Computed values

Ba4SrAg (C2/c, #15) by r²SCAN => mean Bader basin volume (Ba) 50.8 Å³, mean Bader basin volume (Sr) 79.0 Å³, mean Bader basin volume (Ag) 45.7 Å³
NaSrHoBr6 (P-31c, #163) by r²SCAN+rVV10 => mean Bader basin volume (Na) 10.1 Å³, mean Bader basin volume (Sr) 19.4 Å³, mean Bader basin volume (Ho) 15.4 Å³, mean Bader basin volume (Br) 41.7 Å³
C21H15ClO (Cc) by r²SCAN+rVV10 => mean Bader basin volume (C) 10.7 Å³, mean Bader basin volume (H) 6.2 Å³, mean Bader basin volume (O) 19.1 Å³, mean Bader basin volume (Cl) 33.6 Å³
Mg3Ni6Si2 (Im-3m, #229) by r²SCAN => mean Bader basin volume (Mg) 6.9 Å³, mean Bader basin volume (Ni) 15.3 Å³, mean Bader basin volume (Si) 17.0 Å³
Y4Pt5Cu (C2/m) by r²SCAN => mean Bader basin volume (Y) 14.6 Å³, mean Bader basin volume (Pt) 25.8 Å³, mean Bader basin volume (Cu) 14.1 Å³
RbAgYCl6 (C2, #5) by r²SCAN+rVV10 => mean Bader basin volume (Rb) 28.9 Å³, mean Bader basin volume (Ag) 17.0 Å³, mean Bader basin volume (Y) 14.0 Å³, mean Bader basin volume (Cl) 34.3 Å³
Sc4CoAs (Pnma, #62) by r²SCAN => mean Bader basin volume (Sc) 13.2 Å³, mean Bader basin volume (Co) 32.0 Å³, mean Bader basin volume (As) 31.8 Å³
KGdSiSe4 (P21, #4) by r²SCAN+rVV10 => mean Bader basin volume (K) 22.0 Å³, mean Bader basin volume (Gd) 17.7 Å³, mean Bader basin volume (Si) 7.7 Å³, mean Bader basin volume (Se) 36.5 Å³
MgZr4Se8 (C2/m, #12) by r²SCAN => mean Bader basin volume (Mg) 6.1 Å³, mean Bader basin volume (Zr) 13.8 Å³, mean Bader basin volume (Se) 32.5 Å³
Y2ScHfAs4 (P2/m, #10) by r²SCAN => mean Bader basin volume (Y) 15.3 Å³, mean Bader basin volume (Sc) 11.2 Å³, mean Bader basin volume (Hf) 14.5 Å³, mean Bader basin volume (As) 30.2 Å³
Y3Ru2 (I4/mmm, #139) by r²SCAN+rVV10 => mean Bader basin volume (Y) 18.0 Å³, mean Bader basin volume (Ru) 29.1 Å³